{"compound": "monoclinic GaSb", "space_group": "P2/m", "method": "DFT-PBEsol", "E_form [eV atom⁻¹]": 0.09, "expt.": "GaSb (ZnS type, F-43m): formation enthalpy -41.7 kJ/mol (298 K)"}
{"compound": "Ba4Au3In", "space_group": "Pmm2", "method": "DFT (r2SCAN)", "E_form [eV atom⁻¹]": -0.69}
{"compound": "monoclinic Ag3SF", "space_group": "P2_1/c", "method": "DFT (r2SCAN)", "E_form [eV atom⁻¹]": -0.55}
{"compound": "monoclinic Hf6C5", "space_group": "C2/m", "method": "DFT (r2SCAN)", "E_form [eV atom⁻¹]": -1.04}
{"compound": "orthorhombic Mn2FePtNi4", "space_group": "Cmmm", "method": "DFT (r2SCAN)", "E_form [eV atom⁻¹]": -0.23}
{"compound": "Na6Mn2V4O15", "space_group": "P2/c", "method": "r2SCAN+U", "E_form [eV atom⁻¹]": -2.32}
{"compound": "AgAlS2", "space_group": "P-4m2", "method": "rSCAN", "remark": "doubtful: it includes the strain energy of another functional's geometry", "E_form [eV atom⁻¹]": -0.90}
{"compound": "hexagonal Sr5Cr3O12F", "space_group": "P6_3", "method": "r2SCAN+U", "E_form [eV atom⁻¹]": -2.80}